Simulation summary

Compound & Space group & Functional & Result & measured \\
\hline
RbCoScS3 & P21/m & DFT (r2SCAN) & effective electron mass in the b direction 1.4 m₀; electron effective mass at 12° from c* 10 m₀; electron effective mass in a direction tilted 12 degrees from the a axis 34 m₀ & - \\
TlH$_3$F$_4$ & R$\bar{3}$c, No. 167 & DFT (r2SCAN) & conduction-band effective mass parallel to the ab plane 0.82 m₀; electron effective mass along the c axis 0.61 m₀ & - \\
MnS2 & C2/m & r²SCAN+rVV10 & effective electron mass in the b direction 0.55 m₀; m$_e$* (15° from [001]) 1.5 m₀; electron effective mass m* along a direction tilted 15° from the reciprocal axis a* 7.0 m₀ & - \\
KTaV2O8 & Pnma & DFT (r2SCAN) & effective electron mass in the b direction 2.4 m₀; electron effective mass along the c axis 3.0 m₀; electron effective mass along a 6.4 m₀ & - \\
Rb3Sc3PaTe8 & R-3m & r²SCAN+rVV10 & conduction-band effective mass parallel to the ab plane 0.99 m₀; electron effective mass along the c axis 1.2 m₀ & - \\
Rb$_2$NaAl$_2$(PO$_4$)$_3$ & P2$_1$/c, No. 14 & DFT (r2SCAN) & effective electron mass in the b direction 0.49 m₀; electron effective mass in a direction tilted 13 degrees from the a axis 0.51 m₀; electron effective mass at 13° from c* 0.54 m₀ & - \\
ZnMnTeSe & R3m, No. 160 & r²SCAN+rVV10 & conduction-band effective mass parallel to the ab plane 2.6 m₀; electron effective mass along the c axis 0.65 m₀ & - \\
Ag5PdF8 & I-4 & DFT (r2SCAN) & electron effective mass along the c axis 6.6 m₀ & - \\
C$_{10}$H$_{12}$FNO$_3$ & P2$_1$, No. 4 & r²SCAN+rVV10 & effective electron mass in the b direction 1.3 m₀; electron effective mass along a 2.0 m₀ & - \\
CdS & P4$_2$/mnm, No. 136 & r²SCAN+rVV10 & conduction-band effective mass parallel to the ab plane 0.19 m₀; electron effective mass along the c axis 0.16 m₀ & CdS (P63mc): electron mass = 0.2 m_e (single crystal, along c); CdS (wurtzite, P63mc): electron mass = 0.205 m_e (in the basal plane) \\
La$_2$O$_2$Te & P6$_3$/mmc, No. 194 & DFT (r2SCAN) & conduction-band effective mass parallel to the ab plane 0.77 m₀; electron effective mass along the c axis 0.78 m₀ & - \\
LaPoI & Pmmn, No. 59 & r²SCAN+rVV10 & electron effective mass along a 1.1 m₀; effective electron mass in the b direction 1.2 m₀; electron effective mass along the c axis 1.4 m₀ & - \\
NaTlSrF$_6$ & P$\bar{3}$1c, No. 163 & DFT (r2SCAN) & conduction-band effective mass parallel to the ab plane 0.87 m₀; electron effective mass along the c axis 0.92 m₀ & - \\
C$_{11}$H$_{11}$BrO$_2$ & P$\bar{1}$, No. 2 & r²SCAN+rVV10 & effective mass m$_n$* for electrons 6° away from [1$\bar{1}$1] 4.7 m₀; electron effective mass in a direction tilted 24 degrees from the a axis 22 m₀ & - \\
BiNb$_3$(PO$_4$)$_6$ & R3, No. 146 & DFT (r2SCAN) & conduction-band effective mass parallel to the ab plane 6.5 m₀; electron effective mass along the c axis 9.6 m₀ & - \\
AgZn$_2$F$_5$ & Cmcm, No. 63 & DFT (r2SCAN) & electron effective mass along a 0.44 m₀; electron effective mass along the c axis 0.47 m₀; effective electron mass in the b direction 0.51 m₀ & - \\
Rb$_2$Li$_3$GaS$_4$ & Ibam, No. 72 & DFT (r2SCAN) & electron effective mass along the c axis 0.39 m₀; effective electron mass in the b direction 0.43 m₀; electron effective mass along a 0.55 m₀ & - \\
RbHTeOF4 & C2/c & DFT (r2SCAN) & electron effective mass in a direction tilted 3 degrees from the a axis 0.99 m₀; effective electron mass in the b direction 1.0 m₀; electron effective mass at 3° from c* 3.7 m₀ & - \\
TlCuHgS2 & P2/c & r²SCAN+rVV10 & effective mass m$_n$* for electrons 15° away from [10$\bar{1}$] 0.11 m₀; effective electron mass in the b direction 0.50 m₀; effective mass m$_n$* for electrons 11° away from [101] 1.0 m₀ & - \\
Pb$_2$MgSnCl$_8$ & P2/m, No. 10 & r²SCAN+rVV10 & effective mass m$_n$* for electrons 8° away from [10$\bar{1}$] 0.50 m₀; effective electron mass in the b direction 0.88 m₀; effective mass m$_n$* for electrons 10° away from [101] 5.6 m₀ & - \\
LiFeP$_2$O$_7$ & P2$_1$, No. 4 & r²SCAN+U & electron effective mass in a direction tilted 2 degrees from the a axis 18 m₀ & - \\
Sr5Br8Cl2 & P4/n & r²SCAN+rVV10 & conduction-band effective mass parallel to the ab plane 0.81 m₀; electron effective mass along the c axis 0.67 m₀ & - \\
Mg$_2$Al$_2$Po$_5$ & P$\bar{3}$m1, No. 164 & r²SCAN+rVV10 & conduction-band effective mass parallel to the ab plane 0.058 m₀; electron effective mass along the c axis 0.12 m₀ & - \\
BaAm(PO$_4$)$_2$ & C2/c, No. 15 & DFT (r2SCAN) & electron effective mass along the c axis 2.7 m₀; effective electron mass in the b direction 6.3 m₀ & - \\
AuBrF$_6$ & P2$_1$, No. 4 & r²SCAN+rVV10 & effective electron mass in the b direction 9.0 m₀; effective mass m$_n$* for electrons 3° away from [101] 10 m₀; effective mass m$_n$* for electrons 24° away from [10$\bar{1}$] 17 m₀ & - \\
Na$_4$ZrMo$_4$O$_{16}$ & I4$_1$/a, No. 88 & DFT (r2SCAN) & conduction-band effective mass parallel to the ab plane 4.6 m₀; electron effective mass along the c axis 9.0 m₀ & - \\
Ca$_2$PoF$_2$ & I4/mmm, No. 139 & DFT (r2SCAN) & conduction-band effective mass parallel to the ab plane 0.74 m₀; electron effective mass along the c axis 41 m₀ & - \\
MgGaCrO4 & P4122 & r²SCAN+U & conduction-band effective mass parallel to the ab plane 2.3 m₀; electron effective mass along the c axis 6.0 m₀ & - \\
Fr$_4$I$_3$Cl & Cmmm, No. 65 & r²SCAN+rVV10 & electron effective mass along a 0.33 m₀; effective electron mass in the b direction 0.33 m₀; electron effective mass along the c axis 0.34 m₀ & - \\
Sr$_2$GdRuO$_6$ & C2/m, No. 12 & DFT (r2SCAN) & electron effective mass m* along a direction tilted 2° from the reciprocal axis a* 0.56 m₀; m$_e$* (2° from [001]) 1.1 m₀; effective electron mass in the b direction 1.1 m₀ & - \\
FrDyCdSe$_3$ & Cmcm, No. 63 & r²SCAN+rVV10 & electron effective mass along the c axis 0.25 m₀; electron effective mass along a 0.26 m₀; effective electron mass in the b direction 0.30 m₀ & - \\
K$_3$IBr$_2$ & P$\bar{3}$m1, No. 164 & r²SCAN+rVV10 & conduction-band effective mass parallel to the ab plane 0.39 m₀; electron effective mass along the c axis 0.37 m₀ & - \\